Q: What does r2SCAN+rVV10 give for an ultrathin sheet of molybdomenite (lead selenite) (2 layers)?
A: The mean electron mass is 1.39 m_e.

Q: What does optB86b-vdW give for rock-salt SrS in Fm-3m (+1% uniaxial strain along [001], other dimensions held) (remark: doubtful)?
A: The mean electron mass is 0.41 m_e.

Task: estimate the DFT (PBE) result for a sheet of GeBi2Te4 (-1% uniaxial strain along a shortest lattice vector).
Answer: mean electron mass 0.09 m_e

Q: What does r2SCAN+rVV10 give for MnGe3Te4 in P3m1?
A: The mean electron mass is 0.58 m_e.

Q: What does MS2 give for B2NP in P-4m2?
A: The mean electron mass is 0.35 m_e.

Task: estimate the DFT (PBE) result for Li2SiN2 in I4/mmm.
Answer: mean electron mass 0.44 m_e

As measured, ZnO (P63mc) has an electron mass of 0.27 m_e (hexagonal, 300 K).
Q: What does DFT (PBEsol) give for B4 zinc oxide?
A: The mean electron mass is 0.14 m_e.

Q: What does PW91 give for wurtzite beryllium oxide in P6_3mc?
A: The mean electron mass is 0.60 m_e.

Experiment gives unstrained C (diamond, Fd-3m) an electron mass of 0.386 m_e (single crystal, conductivity, time-resolved cyclotron resonance).
Q: What does DFT (PBEsol) give for diamond (carbon) (+1.6% uniaxial strain along [001], other dimensions held)?
A: The mean electron mass is 0.39 m_e.

Task: estimate the RPBE+D3 result for ZnHg2Te3 in C2 (+2% biaxial strain in the (001) plane, other dimensions held).
Answer: mean electron mass 0.25 m_e

Task: estimate the PBE+D3 result for LiInO2 in I41/amd.
Answer: mean electron mass 0.29 m_e

Q: What does DFT-LDA give for c-boron nitride (+2.4% uniaxial strain along [110])?
A: The mean electron mass is 0.39 m_e.

Task: estimate the DFT (r2SCAN) result for LiAlP2Se6 in P312.
Answer: mean electron mass 0.75 m_e

Q: What does LDA (VWN) give for cubic BAs in F-43m (+2% biaxial strain in the (001) plane)?
A: The mean electron mass is 0.31 m_e.

Task: estimate the DFT (r2SCAN) result for Mg2SrSb2 in P-3m1.
Answer: mean electron mass 0.31 m_e

Q: What does DFT-LDA give for ZnK4As2 in R-3m (at 1.5 GPa)?
A: The mean electron mass is 0.24 m_e.

Q: What does PBE+D3 give for K2Te in Fm-3m (+1% biaxial strain in the (001) plane)?
A: The mean electron mass is 0.30 m_e.

Task: estimate the LAK result for wurtzite aluminum nitride in P6_3mc (-1% biaxial strain in the (0001) plane).
Answer: mean electron mass 0.32 m_e

Q: What does DFT (PBE) give for Ga3P2As in I-4m2?
A: The mean electron mass is 0.10 m_e.

Task: estimate the MS2 result for BeTe (beryllium telluride) in F-43m.
Answer: mean electron mass 0.36 m_e

Q: What does WC give for ZnKP in P-6m2 (on the lattice of KZnAs)?
A: The mean electron mass is 0.08 m_e.

Q: What does DFT (r2SCAN) give for SnPtS in Pca2_1?
A: The mean electron mass is 0.24 m_e.

Q: What does TASK give for Sr2H3NO6 in P-62m (remark: doubtful: the differences between the cells may be largely numerical noise or rounding)?
A: The mean electron mass is 1.93 m_e.

Experiment gives ZnSe (F-43m) an electron mass of 0.17 m_e (cubic).
Q: What does rSCAN give for cubic zinc selenide?
A: The mean electron mass is 0.12 m_e.

Task: estimate the DFT (r2SCAN) result for perovskite potassium magnesium fluoride in Pm-3m (at 6 GPa).
Answer: mean electron mass 0.51 m_e

Task: estimate the DFT-LDA result for lucabindiite (KAs4O6Cl).
Answer: mean electron mass 1.01 m_e

Task: estimate the WC result for Mg2CaSb2 in P-3m1 (-1.5% biaxial strain in the (0001) plane, other dimensions held).
Answer: mean electron mass 0.30 m_e

Task: estimate the PBE+D3(BJ) result for β-lithium nitride.
Answer: mean electron mass 0.31 m_e

Q: What does TPSS give for AlGaPSb in Pmm2?
A: The mean electron mass is 0.15 m_e.

Experiment gives GaP (F-43m) an electron mass of 0.25 m_e (n-type, cyclotron mass, B along [100], pulsed-field cyclotron resonance).
Q: What does DFT (PBE) give for zincblende gallium phosphide?
A: The mean electron mass is 0.31 m_e.

In the lab, unstrained SnO2 (P42/mnm) shows an electron mass of 0.3 m_e (density-of-states).
Q: What does DFT (PBEsol) give for rutile SnO2 in P42/mnm (-2.4% biaxial strain in the (001) plane)?
A: The mean electron mass is 0.18 m_e.

Task: estimate the LDA (VWN) result for antifluorite lithium telluride (+2.4% uniaxial strain along [111], other dimensions held).
Answer: mean electron mass 0.36 m_e